TaNiCuAl [F-43m] was studied in r2SCAN meta-GGA, where its energy above the ground-state hull equals 85 meV per atom, its cohesive energy (E_coh) equals 5.31 eV atom⁻¹, its N(E_F) equals 0.43 per eV per atom, its γ_band equals 4.08 mJ/(mol K²), its crystal density equals 10.21 g/cc and its ΔH_f (incl. SOC) equals -0.283 eV atom⁻¹. Within r2SCAN meta-GGA, LaIrSi3 [I4mm] is found to have an energy above the ground-state hull of 0.0 meV per atom, a cohesive energy (E_coh) of 5.91 eV atom⁻¹, a N(E_F) of 0.31 per eV per atom, a γ_band of 3.60 mJ/(mol K²), a crystal density of 7.60 g/cc and a ΔH_f (incl. SOC) of -0.891 eV atom⁻¹. When LaIrSi3 (I4mm) is measured, the Sommerfeld coefficient is 4.5 mJ/(mol K²).